First-principles data

| Compound | Space group | Theory | Calculated onset above band gap [eV] | Onset of direct absorption at 10 per μm [eV] | Direct absorption at 589 nm [per μm] | Efficiency of an ideal solar cell 0.5 μm thick by direct absorption [%] |
|---|---|---|---|---|---|---|
| KAmNb4O12 | Amm2 | r2SCAN shifted to the HSE06 gap | 1.01 | 5.09 | 0.00 | 2.9 |
| Pb2CuPaS5 | Cmc2_1 | r2SCAN shifted to the HSE06 gap | 0.43 | 2.73 | 0.71 | 16.5 |